Simulation summary

1. monoclinic BaSbAs₂ (C2/m): optB86b-vdW volume of the unit cell (16 atoms) 469.8 Å³
2. monoclinic ScInGa₂O₆ (Cm): MACE-MPA-0 (machine-learned potential) (remark: doubtful: it relaxed to a cell whose proportions differ from the given one's by over 8%) volume of the unit cell 248.4 Å³, number of formula units Z 2
3. LiBaAl2Si2 (P-3m1): DFT-r2SCAN volume of the unit cell (6 atoms) 127.9 Å³
4. trigonal TiPoTe (P3m1): r2SCAN+rVV10 volume of the unit cell (Z = 1) 86.01 Å³, volume per atom 28.67 Å³
5. tetragonal Li₂MgZnAs₂ (P4̄m2): LC-ωPBE volume of the unit cell 106.4 Å³, number of atoms in the cell 6, volume per atom 17.73 Å³
6. rhombohedral Al₈P₃As₅ (R3m): GFN1-xTB (tight binding) volume of the unit cell (hexagonal axes) 1033 Å³, number of formula units Z 3
7. La4TaAs2Te (P2/m): PET-MAD-S 1.6 (machine-learned potential) volume of the unit cell (Z = 1) 242.5 Å³
8. trigonal PtRh₂ (P3̄m1): MACE-MPA-0 (machine-learned potential) volume of the unit cell 43.89 Å³, number of formula units Z 1, volume per atom 14.63 Å³
9. rhombohedral Nb₂Cu₂Be₁₅ (R3̄m): DFT-r2SCAN volume of the unit cell (hexagonal axes, 57 atoms) 526.1 Å³
10. rock-salt TaC (Fm3̄m): rSCAN volume of the unit cell 88.65 Å³, number of atoms in the cell 8
11. trigonal CsKTiF₆ (P312): PET-MAD-S 1.6 (machine-learned potential) volume of the unit cell 194.8 Å³, number of atoms in the cell 9, volume per atom 21.64 Å³
12. tetragonal TiPtZn (P4/nmm): N12 volume of the unit cell 92.51 Å³, number of atoms in the cell 6
13. tetragonal UAsTe (I4/mmm): DFT-r2SCAN volume of the unit cell (12 atoms) 312.5 Å³, volume per atom 26.04 Å³
14. orthorhombic IrRh₂In₃ (Cmmm): PET-OMat-S (machine-learned potential) volume of the unit cell 409.5 Å³, number of formula units Z 4, volume per atom 17.06 Å³
15. Li3Ce3RuSi2 (Amm2): DFT-r2SCAN volume of the unit cell 394.0 Å³, number of atoms in the cell 18
16. orthorhombic Fe₃Pd (Cmmm): EAM (force field) volume of the unit cell (8 atoms) 99.47 Å³